Computed values

Task: estimate the HSE06+BSE result for an isolated sheet of Bi₂Se₂Te (R3m, rhombohedral) (1-layer slab).
Answer: binding energy of the lowest direct exciton 0.270 eV and energy of the lowest bright exciton 1.459 eV